* HfTi₂N₃ (P6₃/mmc, #194): r2SCAN meta-GGA cell volume V 246.0 Å³, number of atoms in the cell 24
* Mg2Al (P21/m): OFR2 cell volume V 120.3 Å³, number of atoms in the cell 6
* LuCuO₃ (R3̄c, #167): LDA+U cell volume V (hexagonal axes, Z = 6) 297.9 Å³, volume per atom 9.929 Å³
* GaCrO₃ (R3̄, #148): r2SCAN meta-GGA cell volume V (hexagonal axes, Z = 6) 290.4 Å³